First-principles data

* hexagonal YNi2In (P63/mmc, hexagonal): SevenNet-0 (machine-learned potential) volume of the unit cell (8 atoms) 143.8 Å³, volume per atom 17.98 Å³
* Ti4MoCo3 (P4/mmm): EAM (force field) conventional cell volume 119.1 Å³, number of atoms in the cell 8, volume per atom 14.89 Å³
* orthorhombic BaSI (Immm, orthorhombic): rVV10 unit cell volume (Z = 4) 467.8 Å³, volume per atom 38.99 Å³
* monoclinic AlTeS (P21/c, monoclinic): PBEsol unit cell volume (Z = 4) 273.1 Å³